Crystal  Symmetry  Functional  Remark  Result
LiCdFeF₆  P3̄1c  HSE06  the magnetic order is undecided  total magnetic moment 0.00 μB per formula unit
Tl₂CuNiF₆  P4/mmm  r2SCAN  the magnetic order is undecided  net magnetic moment 0.00 μB per formula unit
La₅In₂  Ibam  r2SCAN  the magnetic order is undecided  net moment 0.00 μB/formula unit
NbSeCl₃  P2/c  r2SCAN+D4  -  magnetic moment per formula unit 0.00 μB
WON  P2₁/c  r2SCAN  -  total magnetic moment 0.00 μB per formula unit
ScMgGe  Pnma  r2SCAN  -  total magnetic moment 0.43 μB per formula unit
K₂Ba₄Sn₇Sb₂O₂₄  C2/m  r2SCAN  -  total magnetic moment 0.00 μB/formula unit
Y₂Mg₃P₄  P3̄m1  r2SCAN+rVV10  -  magnetic moment 0.00 μB per formula unit
Ag₂Zn₃SiAs₄  I4̄2m  r2SCAN+rVV10  -  total spin moment 0.00 μB/formula unit
LiMoN₂  P6₃/mmc  r2SCAN  the magnetic order is undecided  magnetic moment per formula unit 0.30 μB
Pb2CoPaS5  Cmc21  r2SCAN  -  net moment per formula unit 0.00 μB
Ba₄RhAuCl₂  P2/m  r2SCAN+rVV10  -  total magnetic moment per formula unit 0.25 μ_B
MnFe2In  P4/mmm  LDA  another spin order may be lower  total magnetic moment 6.08 μB per formula unit
Hf₆Co₁₆Ge₇  Fm3̄m  r2SCAN+rVV10  -  magnetic moment 0.00 μB/formula unit
Co₂MnNiB₂  Fmm2  MN15-L  doubtful; another spin order may be lower  total magnetic moment 1.30 μB per formula unit
CrFeI₄  Cm  LDA  another spin order may be lower  magnetic moment 7.83 μB per formula unit
Sr2Cu2O5  P4/mmm  r2SCAN  -  total spin moment 0.00 μB/formula unit
AgMn₃O₆  P2/m  r2SCAN+U  -  magnetic moment per formula unit 10.0 μB
tetragonal Sr₃Ru₂O₇  -  PBE  -  magnetic moment 3.99 μB/formula unit
AcPd2Ge2  I4/mmm  r2SCAN  -  net moment per formula unit 0.00 μB
MgCu₃  P4̄m2  r2SCAN  -  total spin moment 0.00 μB/formula unit
Cr2O(PO4)  C2/c  r2SCAN+U  -  total magnetic moment per formula unit 0.00 μ_B
K2NiF4-type Ca₂SiO₄  -  r2SCAN  -  total magnetic moment 0.00 μB/formula unit
TiCuGeSb  P4/nmm  r2SCAN+rVV10  -  net magnetic moment 0.00 μB/formula unit
Zr₁₅N₁₆  Pmma  r2SCAN  -  total spin moment 0.00 μB per formula unit
pyrochlore Tb₂Sn₂O₇  -  r2SCAN  4f moments left out  magnetic moment 0.00 μB per formula unit
Fe₂Co₅NiPd₄  Cm  HSE06  doubtful: the cells may be in different spin or electronic states, so their differences needn't come from the stated change; another spin order may be lower  magnetic moment 18.73 μB/formula unit
La2Rh4GeP3  P-4m2  r2SCAN  -  total magnetic moment per formula unit 0.70 μB
Co2NiCu  P21/m  HSE12s  doubtful: the run may have ended in a false, metastable or unconverged electronic or spin state; another spin order may be lower  total spin moment 5.16 μB/formula unit
Zr₃FePd₁₂  P4/mmm  r2SCAN  -  total magnetic moment 0.00 μB per formula unit
La₂CoIrGe₂  P4̄m2  r2SCAN  another spin order may be lower  magnetic moment 0.63 μB/formula unit
HfMnAu4  C2/m  optPBE-vdW  -  net moment per formula unit 4.25 μB